r2SCAN with HSE06 band edges gives a F-for-O substitution in holmium tantalum oxide HoTaO4 (C2/c) (Wyckoff position 8f (0.16, 0.29, 0.66), at the chemical potential limit most favorable to the defect) a formation energy E_f of the defect with charge +1 for a Fermi level at the top of the valence band of -3.42 eV, a formation energy E_f of the defect with charge 0 for a Fermi level at the top of the valence band of 0.96 eV and a formation energy E_f of the defect with charge -1 for a Fermi level at the top of the valence band of 6.33 eV.

r2SCAN gives SrCaPt6Ga4 intermetallic (P6/mmm) a formation energy of -0.95 eV per atom.

r2SCAN gives the VZnSF5(100) surface (P-1) (F-terminated, with S beneath) a work function Φ of 5.85 eV.

r2SCAN predicts that ordered Hf0.5Zr0.5Ni5 (Pmmm) has an unsigned quadrupole coupling constant (QCC) of Zr of 41.4 MHz and a highest-frequency Zr NQR line of 12.4 MHz.

r2SCAN gives the (010) face of ZrRhZn intermetallic (Cmcm) (terminated by a half layer of Zn, with Rh beneath) a Δz of surface Zn (positive away from the slab center) of -0.03 Å.

r2SCAN+U predicts that the nickel ruthenium oxide Ni23RuO24 (C2/m) has a density of 6.89 g/cm³ and an energy relative to competing phases of 46 meV per atom.

r2SCAN gives alpha-P3N5 (C2/c) an average on-site force constant of P of 827 N/m and an average on-site force constant of N of 527 N/m.

r2SCAN gives Sr2Rh3Sn5 intermetallic (Ibam) a resistivity × MFP, worst axis of 37.5 ×10⁻¹⁶ Ω m².

Boltzmann equation in PET-MAD, on a structure that the potential relaxed and DFT didn't gives Pb3Ge10Te10S3 (R3) (temperature: 300) a κC/(κP + κC) at 300 K (phonon BTE, ML potential) of 21.25 %, a four-phonon scattering fraction for heat-carrying phonons at 300 K (BTE, MLIP) of 7.5 %, a phonon mean free path at 50% cumulative lattice thermal conductivity at 300 K (BTE, machine-learning potential) of 29.0 nm, a κph(300 K) along a from Boltzmann transport with a machine-learned force field of 1.00 W/(m·K), a κL along b at 300 K (BTE, MLIP) of 1.00 W/(m·K) and a c-axis phonon thermal conductivity κph at T = 300 K (Boltzmann transport equation, MLFF) of 0.49 W/(m·K).

PET-OMat-S (machine-learned potential) predicts that W5Co (Cmmm) (-1.5% uniaxial strain along [100]) has an average volume per atom of 15.3 Å3/atom.

r2SCAN predicts that CaLa2Ag6 intermetallic (P6/mmm) has a lattice constant a of 8.255 Å and a lattice parameter c of 3.731 Å.

r2SCAN gives the yttrium titanium iridium silicide Y2TiIr4Si3 (P-4m2) a per-atom electron population of the occupied Y(4d) states of 2.0, a DOS-weighted average of E − EF over occupied Y 4d states of -2.92 eV, a per-atom electron population of the occupied Ti(3d) states of 2.8, a DOS-weighted average of E − EF over occupied Ti 3d states of -2.48 eV, a per-atom electron population of the occupied Ir(5d) states of 8.1 and a DOS-weighted average of E − EF over occupied Ir 5d states of -3.46 eV.